At the r2SCAN meta-GGA level, tetragonal Ga₃Ni₁₂Mn [No. 123] shows a Mn atomic magnetic moment μ(Mn) of 3.54 Bohr magnetons.
According to AK13, C4H5N2O3P [P21/c] (at 4 GPa) has a computed minimum vertical band gap of 2.619 eV.
According to r2SCAN meta-GGA, the (102) surface plane of monoclinic InGe₃C₃N [No. 6] (remark: may be polar) has a surface energy per unit area of 2.18 J/m^2.
At the TASK level, cubic Hg₃SnS₄ [No. 215] shows a directional harmonic mean hole mass ⟨1/m_h*⟩⁻¹ of 1.055 m_0.
At the r²SCAN + SOC level, triclinic NbTiSbO₆ [No. 2] shows a magnitude of the valence-band spin splitting of 0.00 meV, an α (VB spin splitting) of 0.00 eV Å, a conduction-electron spin splitting of 0.00 meV and a coefficient α of the linear-in-k spin splitting in the conduction band of 0.00 eV Å.
According to DFT (PBEsol), SnAu2SbBi2 [Cm] (at 4 GPa) has a distance from Sn to its farthest first-shell neighbor of 3.411 angstrom and a change in cell volume of -4.819 %.
At the DFT-LDA level, tetragonal Al₂Pt₅U [No. 139] shows a net magnetic moment μ of 0.26 μB per atom.
At the r²SCAN+U shifted to the HSE06 gap level, rhombohedral Mn₂Ra₃O₈ [No. 166] shows a n_o(589 nm) of 2.05 and a c-axis refractive index at 589 nm of 2.08.
According to PET-OMAD-S (machine-learned potential), β-HgS (remark: doubtful: it includes the strain energy of another functional's geometry) has a ΔE (vs. P3221 phase) of -1.92 meV atom⁻¹.
At the r2SCAN meta-GGA level, amorphous SiO2/largely crystalline HfO2 with an oxide layer of Ra, at 3.6×10¹⁴ cations/cm² (remark: a learned potential made the glass; this method failed its lab check) shows a V_th shift of -0.875 V, a Δt (thickness added to the stack) of 1.888 angstrom and a relative energy per cation (crystalline oxide = 0) of -1.908 eV.
At the r2SCAN meta-GGA level, amorphous HfO₂ with a largely disordered Ru₃Ba metal gate, with 4.5 O/nm² at the interface (remark: a learned potential made the glass; this method failed its lab check) shows an effective work function of 3.542 eV.
At the r²SCAN+rVV10 level, C2/m Ni3Sn4(001) on F-43m AlAs(100) (remark: this method failed a lab check: work of separation) shows a work per unit area to separate the interface into two free surfaces of 1.28 J/m^2.